Computed values

| Compound | Symmetry | Case | Functional | Result |
|---|---|---|---|---|
| MnCr2SbO8 | Cmmm | - | r2SCAN+U | E_hull 19 meV per atom; density of states at the Fermi level 0.17 per eV per atom; unrenormalized Sommerfeld coefficient γ0 4.7 mJ/(mol K²); density ρ 5.62 g/cm^3; energy of formation including the spin-orbit interaction -1.954 eV/atom |
| HfCo6Zn5 | - | (010) slab, roughly 12 Å in thickness, a {110} face of the cubic parent, outermost zinc substituted with indium | PBEsol+DMFT | Sommerfeld parameter γ 36.05 mJ/(mol K²) |
| Ba5Ca4 | I4/mmm | - | r²SCAN | E_hull 26 meV per atom; cohesive energy of the solid 2.03 eV/atom; density of states at the Fermi level 0.92 per eV per atom; unrenormalized Sommerfeld coefficient γ0 19.53 mJ/(mol K²); density ρ 2.83 g/cm^3 |
| CdRuGa | Cmcm | - | PBEsol+DMFT | Sommerfeld parameter γ 3.213 mJ/(mol K²) |
| VZr5C6 | C2/m | - | PBEsol+DMFT | Sommerfeld parameter γ 8.96 mJ/(mol K²) |
| Sr6MnN5 | P63/mcm | - | r²SCAN | constant-volume heat capacity at 50 K 72 J/(mol K); constant-volume heat capacity at 100 K 157 J/(mol K); constant-volume heat capacity at 200 K 232 J/(mol K); constant-volume heat capacity at 298 K 262 J/(mol K); constant-volume heat capacity at 600 K 288 J/(mol K); constant-volume heat capacity at 1000 K 295 J/(mol K) |
| rutile-type PdF2 | - | - | r²SCAN | phonon contribution to the entropy (T = 50 K) 7.2 J/(mol K); phonon contribution to the entropy (T = 100 K) 24.3 J/(mol K); phonon contribution to the entropy (T = 200 K) 56.7 J/(mol K); phonon contribution to the entropy (T = 298 K) 81.6 J/(mol K); phonon contribution to the entropy (T = 600 K) 130.5 J/(mol K); phonon contribution to the entropy (T = 1000 K) 167.7 J/(mol K) |
| TaNbW | C2/m | - | r²SCAN | E_hull 19 meV per atom; cohesive energy of the solid 7.50 eV/atom; density of states at the Fermi level 0.93 per eV per atom; unrenormalized Sommerfeld coefficient γ0 6.60 mJ/(mol K²); density ρ 14.72 g/cm^3; energy of formation including the spin-orbit interaction -0.046 eV/atom |